DFT results

| Formula | Space group | Functional | Result |
|---|---|---|---|
| BiAsTe2 | P3m1, trigonal | PBE+D3(BJ) | conventional cell volume (Z = 3) 355.1 Å³ |
| ordered InP0.75As0.25 | Amm2, orthorhombic | optB86b-vdW | conventional cell volume 427.0 Å³; number of atoms in the cell 16 |
| HfSiO4 | Cmmm, orthorhombic | PW91 | conventional cell volume 125.4 Å³; number of atoms in the cell 12 |
| Cu3PSe4 | P-43m, cubic | r2SCAN | conventional cell volume 164.2 Å³; number of formula units Z 1; volume per atom 20.52 Å³ |
| tetragonal PbTiO3 | P4mm, tetragonal | SCAN | conventional cell volume (Z = 1) 63.10 Å³; volume per atom 12.62 Å³ |
| Pb3SnS3Se | R3m, rhombohedral | PBEsol | conventional cell volume (hexagonal axes, 24 atoms) 619.5 Å³ |
| PtTe2 | P-3m1, trigonal | PBEsol | conventional cell volume (3 atoms) 72.69 Å³; volume per atom 24.23 Å³ |
| Sc3Rh4TiTe4 | P-43m, cubic | r2SCAN | conventional cell volume (12 atoms) 244.3 Å³ |
| rhombohedral LiNbO3 | R3c, rhombohedral | HSE06 | conventional cell volume (hexagonal axes) 315.9 Å³; number of formula units Z 6 |
| α-LiZnPO4 | - | r2SCAN+D3 | conventional cell volume 2623 Å³; number of formula units Z 32 |
| K3Sc5O9 | P-3m1, trigonal | PBE | conventional cell volume (17 atoms) 248.2 Å³ |
| Au3Se2Br | Cmcm, orthorhombic | r2SCAN+rVV10 | conventional cell volume (Z = 4) 594.7 Å³ |
| SrCdH4F8 | F222, orthorhombic | PBEsol | conventional cell volume 633.6 Å³; number of formula units Z 4; volume per atom 11.31 Å³ |
| alpha-WO3 | P4/nmm, tetragonal | LDA | conventional cell volume 109.6 Å³; number of atoms in the cell 8 |
| Ag2PdO2 | Immm, orthorhombic | SevenNet-0 (machine-learned potential) | conventional cell volume (10 atoms) 144.0 Å³ |
| Hf3BN | R-3m, rhombohedral | r2SCAN | conventional cell volume (hexagonal axes, 30 atoms) 436.2 Å³ |
| CaY2Be2Si2O10 | P21/c | r2SCAN | conventional cell volume (Z = 2) 366.9 Å³ |
| Mo12IrRhNi2 | Fm-3, cubic | vdW-DF-cx | conventional cell volume (64 atoms) 943.7 Å³ |
| WTiSi2 | Pmn2_1, orthorhombic | PBEsol | conventional cell volume 114.1 Å³; number of atoms in the cell 8; volume per atom 14.26 Å³ |
| antifluorite K2S | - | PET-MAD-S 1.6 (machine-learned potential) | conventional cell volume (12 atoms) 403.0 Å³ |
| InGa2P2Sb | Imm2, orthorhombic | PET-MAD-S 1.6+D3(BJ) (machine-learned potential) | conventional cell volume 291.0 Å³; number of atoms in the cell 12 |
| Ba2AuGaBr8 | P4mm, tetragonal | PBE+D3(BJ) | conventional cell volume (Z = 1) 384.1 Å³; volume per atom 32.01 Å³ |
| CoSe | I4/m, tetragonal | PBEsol | conventional cell volume (Z = 8) 246.8 Å³ |
| V6NiSi | Pm-3, cubic | SevenNet-l3i5 (machine-learned potential) | conventional cell volume 102.3 Å³; number of formula units Z 1 |